First-principles data

We ran r2SCAN on SrCo5As3 [Cmcm] and found that its net moment is 0.00 μB/atom.

We ran r2SCAN on VNi3Rh [Cm] and found that its net moment is 0.33 μB/atom.

When Ba10NiTi8NbO30 [I4/mmm] is calculated with r2SCAN+U, the net moment is 0.02 μB/atom.

When Ba6SnN2 [C2/c] is calculated with r2SCAN+rVV10, the net moment is 0.00 μB/atom.

We ran r2SCAN on NiTa8C4S8 [R-3m] and found that its net moment is 0.08 μB/atom.

We ran r2SCAN+D4 on YTe5 [Cmcm] and found that its net moment is 0.00 μB/atom.

We ran r2SCAN on LiEu3SiO4Cl3 [Pmna] and found that its net moment is 1.75 μB/atom.

When V4Pd5 [I4/mmm] is calculated with r2SCAN, the net moment is 0.00 μB/atom.

We ran r2SCAN on KNaSr8Sn2Se6S2 [Pmmn] and found that its net moment is 0.00 μB/atom.

We ran r2SCAN on Fe5Co3B8 [Cm] (remark: doubtful) and found that its net moment is 0.47 μB/atom.

We ran r2SCAN on LaAl3Ge3 [R-3] and found that its net moment is 0.00 μB/atom.

We ran r2SCAN+rVV10 on La4Sb2Te [I-42d] and found that its net moment is 0.00 μB/atom.

We ran r2SCAN on AgTaS3 [Cmcm] and found that its net moment is 0.00 μB/atom.

We ran r2SCAN on Ba4Zn3Si [Pmm2] and found that its net moment is 0.11 μB/atom.

We ran r2SCAN on CaMnN2 [Pnma] and found that its net moment is 0.00 μB/atom.

When BaIrSiO6 [P312] (uniaxial strain ∥ [11-20]: +2%, transverse dimensions constant) is calculated with PBEsol, the net moment is 0.14 μB/atom.

We ran r2SCAN on B2 GdCd and found that its net moment is 3.93 μB/atom.

When Ta2BC [Cmcm] is calculated with r2SCAN, the net moment is 0.00 μB/atom.

We ran r2SCAN+U on NaCaFeF6 [P321] and found that its net moment is 0.56 μB/atom.

We ran PBEsol+SOC on TaNbCo3Ni3 [Amm2] and found that its net moment is 0.08 μB/atom.

When BaGeO3 [P63cm] is calculated with r2SCAN, the net moment is 0.00 μB/atom.

When Cu3VO4 [I-42m] is calculated with r2SCANh, the net moment is 0.00 μB/atom.

When K3AgNi2F9 [C2/m] is calculated with r2SCAN+U, the net moment is 0.00 μB/atom.

We ran PBEsol on Fe7Mn [Cmmm] and found that its net moment is 1.95 μB/atom.

We ran r2SCAN on BaO [F-43m] and found that its net moment is 0.00 μB/atom.

When SrRuO4Cl [P-1] is calculated with r2SCAN, the net moment is 0.14 μB/atom.

When CrNi5 [P4/mmm] is calculated with r2SCAN-L (remark: doubtful), the net moment is 0.41 μB/atom.

When Zr4V2In3C3 [C2/c] is calculated with r2SCAN, the net moment is 0.00 μB/atom.

When BaCdNiF6 [P-31c] is calculated with r2SCAN+U, the net moment is 0.22 μB/atom.

When Cs3Li2YBr9 [P-3m1] is calculated with r2SCAN+rVV10, the net moment is 0.07 μB/atom.

When W31N48 [C2] is calculated with r2SCAN (remark: the magnetic order is undecided), the net moment is 0.02 μB/atom.

When CaMgIn2O5 [Pbam] is calculated with r2SCAN, the net moment is 0.00 μB/atom.